DFT results

Compound; Space group; System; Method; Result
Li2MnV(PO4)2; P21/m; -; r2SCAN+U; "conduction-band effective mass along b 0.58 mₑ; electron effective mass me* at 7° from the (001) normal 0.59 mₑ; electron effective mass at 7° from the a axis 0.67 mₑ"
tetragonal CuMgZn2S4; No. 121; -; r²SCAN; "copper electric field gradient (Vzz) 1.24 ×10²¹ V/m²; Cu quadrupolar asymmetry parameter ηQ 0.00; magnitude of CQ(Cu) 6.58 MHz; highest ν_NQR(Cu) 3.29 MHz; magnesium electric field gradient (Vzz) -0.18 ×10²¹ V/m²; Mg quadrupolar asymmetry parameter ηQ 0.00"
KMo5O13; P21; -; r2SCAN+U; "root-mean-square displacement of K along one axis at 298 K 0.147 Å; root-mean-square displacement of Mo along one axis at 298 K 0.066 Å; root-mean-square displacement of O along one axis at 298 K 0.085 Å"
monoclinic LaBi3Te6; No. 11; vacancy on the lanthanum sublattice; HSE; "transition level ε(+/-) measured from the VBM 0.13 eV; transition level ε(+/-) measured down from the CBM 1.00 eV; transition level ε(-/3-) measured from the VBM 0.38 eV; transition level ε(-/3-) measured down from the CBM 0.75 eV"
tetragonal LaIrPtGa2; No. 129; -; r²SCAN; "Drude plasma frequency 3.95 eV; RMS Fermi velocity 4.90 ×10⁵ m/s; ρλ 16.6 ×10⁻¹⁶ Ω m²; ωp,min 3.28 eV; maximum plasma frequency 4.25 eV; product of resistivity and electron mean free path along the most favourable axis 14.2 ×10⁻¹⁶ Ω m²"
BaAg6Sn2; P4/mmm; -; r²SCAN; ρλ along the worst axis 20.6 ×10⁻¹⁶ Ω m²
cubic ordered In0.875Al0.125As; No. 216; cerium substitutional on indium, site 4a at 0 0 0; r2SCAN+rVV10 with HSE06 band edges; luminescence band width at 300 K for capture of an electron by the defect with charge +1 0.24 eV
BiCdO3; R3; -; r²SCAN; "crystallographic density Dx 8.51 g cm⁻³; signed distance to the hull of all other phases (positive above) 22 meV atom⁻¹; E_coh 3.53 eV/atom"
orthorhombic SrLa2GeN4; No. 63; -; r²SCAN; energy separation between the two highest valence bands 0.00 eV
Mg3MoN3; Cmcm; at 600 K; r²SCAN; "lattice thermal conductivity 4.6 W/m-K; phonon thermal conductivity of the isotopically pure crystal 4.6 W/m-K; lattice thermal conductivity including grain-boundary scattering (100 nm grains) 3.4 W/m-K; lattice thermal diffusivity 1.4 mm²/s; CV per unit volume 3.22 MJ/(m³ K); heat-capacity-weighted mean anharmonic linewidth relative to frequency (%) 3.9"
tetragonal VWCr2; No. 123; -; r²SCAN; "d(log moment)/d(log volume) 5.76; bulk modulus 196 GPa"
Rb4ThMo4O16; C2/c; interstitial H, in the growth that favours it most; r2SCAN with HSE06 band edges; "E_f(q = +1, EF = E_VBM) -2.38 eV; E_f(q = 0, EF = E_VBM) 0.95 eV"